Simulation summary

Q: What does r2SCAN+rVV10 give for tetragonal Ta-Pd compound TaPd (No. 129)?
A: The W_adh with MgO(001) (DFT, r²SCAN+rVV10) is 0.73 J m⁻², the r2SCAN+rVV10 interface energy with MgO(001) is 2.82 J m⁻² and the wetting ratio Wad/2γ with MgO(001) (r²SCAN+rVV10) is 0.16.